Calculated properties

Ba2PdS (space group R-3m) | HSE06 | unit cell volume (hexagonal axes, Z = 3) 407.1 Å³
KV2O5 (space group Pmmn, #59) | PBEsol | volume of the unit cell 228.7 Å³ | number of atoms in the cell 16
ZnAl2SiN4 (space group Cm, #8) | r²SCAN | volume of the conventional unit cell (Z = 6) 496.3 Å³
Y2ZnPtO6 (space group C2/m, #12) | MACE-MPA-0 (machine-learned potential) | conventional cell volume (Z = 2) 248.4 Å³
Ga2AlPAs2 (space group Imm2, #44) | r²SCAN | cell volume V (12 atoms) 263.2 Å³
Na2OsF7 (space group Fd-3m) | r²SCAN | unit cell volume 1050 Å³ | number of formula units Z 8
BiZnVO5 (space group P21/c) | r²SCAN | unit cell volume 446.4 Å³ | number of formula units Z 4 | volume per atom 13.95 Å³
Pt2Cd3 (space group P-3m1, #164) | HSE06 | unit cell volume 100.0 Å³ | number of formula units Z 1 | volume per atom 20.00 Å³